Fm-3m CaF2(110) on F-43m ZnSe(110); r2SCAN+rVV10; work of separation 0.720 J/m²; shortest distance across 2.05 Å; interface dipole -1.99 eV
orthorhombic SrSn(010)/InSe(0001) (P-6m2); r2SCAN+rVV10 (remark: this method failed a lab check: work of separation); work of separation 0.73 J/m²